Within r2SCAN, Nb1 Pt1 Ti2 in Ama2 is found to have a conventional cell volume of 261.3 Å³ and a number of formula units Z of 4.
Ga1 Li1 Pt1 Ti1 in F-43m was studied in r2SCAN, where its unit cell volume equals 231.2 Å³, its number of atoms in the cell equals 16 and its volume per atom equals 14.45 Å³.
Within MACE-MPA-0 (machine-learned potential), AuAl2Bi2 in C2/c is found to have a cell volume V (Z = 4) of 490.3 Å³.
Within PBE+D3(BJ), InAlSb2 in Amm2 (remark: doubtful: it relaxed to a cell whose proportions differ from the given one's by over 8%) is found to have a volume of the conventional unit cell of 202.9 Å³ and a number of formula units Z of 2.
Bi1 Cl2 O2 Y1 in Pmm2 was studied in PBE0, where its cell volume (Z = 3) equals 351.0 Å³.
Within PET-OMAD-S (machine-learned potential), NiAs-type NiBi in P6_3/mmc is found to have a cell volume V (4 atoms) of 75.46 Å³.
Within PBEsol, MgTaIrZn in F-43m is found to have a cell volume V (Z = 4) of 245.6 Å³.
Within r2SCAN, Cu5 Ni1 Ru2 in Pmmm is found to have a cell volume V of 96.56 Å³, a number of atoms in the cell of 8 and a volume per atom of 12.07 Å³.
Within r2SCAN, ScTiC2 in R-3m is found to have a volume of the unit cell (hexagonal axes) of 136.1 Å³, a number of formula units Z of 3 and a volume per atom of 11.34 Å³.
Within r2SCAN+rVV10, Br6 In1 Li1 Pa1 in P-31c is found to have a cell volume of 610.6 Å³ and a number of formula units Z of 2.
Within PBEsol, B5 N2 P3 in R3m is found to have a cell volume (hexagonal axes, 30 atoms) of 279.3 Å³.
Ga10 La2 Ni1 in I4/mmm was studied in r2SCAN, where its conventional cell volume (26 atoms) equals 491.9 Å³.
Within r2SCAN, La2 Ni3 in Cmce is found to have a cell volume (20 atoms) of 379.0 Å³ and a volume per atom of 18.95 Å³.
BiInS in Pnma was studied in r2SCAN+rVV10, where its cell volume equals 345.4 Å³, its number of atoms in the cell equals 12 and its volume per atom equals 28.78 Å³.
Within r2SCAN, Ca1 Cu2 Si2 in I4/mmm is found to have a cell volume (10 atoms) of 160.9 Å³.
C5H10N2O6 in P2_1 was studied in HSE06+D3(BJ), where its volume of the unit cell (46 atoms) equals 416.5 Å³ and its volume per atom equals 9.055 Å³.
Cd3 Mg13 Ni4 Sm4 in P2/m was studied in r2SCAN, where its unit cell volume (24 atoms) equals 513.4 Å³.
Ge2 Pb5 Si5 in Pmm2 was studied in PBEsol, where its volume of the conventional unit cell (Z = 1) equals 338.0 Å³ and its volume per atom equals 28.17 Å³.
Within HSE12s, Ca1 Li2 in Fd-3m is found to have a conventional cell volume of 693.6 Å³ and a number of atoms in the cell of 24.
Ir1 Si2 Ti1 in P2_1/m was studied in PET-OMat-S (machine-learned potential), where its unit cell volume (8 atoms) equals 115.3 Å³.
Al1 Bi1 Cs1 H1 in P3m1 was studied in HSE06, where its cell volume V (4 atoms) equals 121.7 Å³.
rock-salt AlP was studied in PBE, where its unit cell volume equals 130.8 Å³ and its number of atoms in the cell equals 8.
Within SevenNet-0 (machine-learned potential), Ga2 Li2 S1 Se3 in C2 is found to have a conventional cell volume of 372.1 Å³, a number of formula units Z of 2 and a volume per atom of 23.26 Å³.
Within HSE06, AgMgPO4·H2O in Pc is found to have a unit cell volume of 220.6 Å³, a number of atoms in the cell of 20 and a volume per atom of 11.03 Å³.